Calculated properties

Y₄C₇ (P2₁/c), N interstitial (Nᵢ) / r2SCAN / volume that one added N atom takes up 5.4 Å³ / change of the cell's net moment with one N atom added 0.00 μB